Computed values

Q: What does DFT-r2SCAN give for Pt4Hf3 (R-3)?
A: The DOS at the Fermi level (SOC included) is 0.51 per eV per atom and the cohesive energy E_c including the spin-orbit interaction is 6.68 eV per atom.